Calculated properties

[r2SCAN] PdCuZn2 (Fm-3m): Pd 4d PDOS at E_F (states/eV/Pd atom) = 0.18, Cu 3d PDOS at E_F (states/eV/Cu atom) = 0.082, Zn 3d PDOS at E_F (states/eV/Zn atom) = 0.008
[r2SCAN] Ac3AgHg2 (Cmmm): Ac 6d PDOS at E_F (states/eV/Ac atom) = 1.24, Ac 5f PDOS at E_F (states/eV/Ac atom) = 0.14, Ag 4d PDOS at E_F (states/eV/Ag atom) = 0.078, Hg 5d PDOS at E_F (states/eV/Hg atom) = 0.041
[r2SCAN] Pd6Cu5Sb (Cmmm): Pd 4d PDOS at E_F (states/eV/Pd atom) = 0.21, Cu 3d PDOS at E_F (states/eV/Cu atom) = 0.14, Sb 5s PDOS at E_F (states/eV/Sb atom) = 0.082, Sb 5p PDOS at E_F (states/eV/Sb atom) = 0.46
[r2SCAN] BaIrIn (No. 14): Ba 5d PDOS at E_F (states/eV/Ba atom) = 0.29, Ir 5d PDOS at E_F (states/eV/Ir atom) = 0.40, In 5s PDOS at E_F (states/eV/In atom) = 0.034, In 5p PDOS at E_F (states/eV/In atom) = 0.46
[r2SCAN] Sr2Rh3PdGa4 (No. 115): Sr 4d PDOS at E_F (states/eV/Sr atom) = 0.29, Rh 4d PDOS at E_F (states/eV/Rh atom) = 0.38, Pd 4d PDOS at E_F (states/eV/Pd atom) = 0.10, Ga 4s PDOS at E_F (states/eV/Ga atom) = 0.057, Ga 4p PDOS at E_F (states/eV/Ga atom) = 0.38
[r²SCAN+U] SrTi2Nb2O6 (P4/mmm): Sr 4d PDOS at E_F (states/eV/Sr atom) = 0.007, Ti 3d PDOS at E_F (states/eV/Ti atom) = 0.29, Nb 4d PDOS at E_F (states/eV/Nb atom) = 0.33, O 2p PDOS at E_F (states/eV/O atom) = 0.025
[r2SCAN] Ti4FeCo (P4/mmm): Ti 3d PDOS at E_F (states/eV/Ti atom) = 0.91, Fe 3d PDOS at E_F (states/eV/Fe atom) = 0.69, Co 3d PDOS at E_F (states/eV/Co atom) = 0.36
[r2SCAN] Y5PtZn4 (No. 123): Y 4d PDOS at E_F (states/eV/Y atom) = 1.10, Pt 5d PDOS at E_F (states/eV/Pt atom) = 0.15, Zn 3d PDOS at E_F (states/eV/Zn atom) = 0.020
[r2SCAN] Sc8ZrN6 (R-3): Sc 3d PDOS at E_F (states/eV/Sc atom) = 0.47, Zr 4d PDOS at E_F (states/eV/Zr atom) = 0.70, N 2p PDOS at E_F (states/eV/N atom) = 0.037
[r²SCAN+rVV10] La4InBiO (No. 63): O 2p PDOS at E_F (states/eV/O atom) = 0.054
[r2SCAN] BiO2 (R3m): Bi 6s PDOS at E_F (states/eV/Bi atom) = 0.093, Bi 6p PDOS at E_F (states/eV/Bi atom) = 0.009, O 2p PDOS at E_F (states/eV/O atom) = 0.16
[r2SCAN] SrCu2P2 (No. 139): Sr 4d PDOS at E_F (states/eV/Sr atom) = 0.21, Cu 3d PDOS at E_F (states/eV/Cu atom) = 0.070, P 3p PDOS at E_F (states/eV/P atom) = 0.22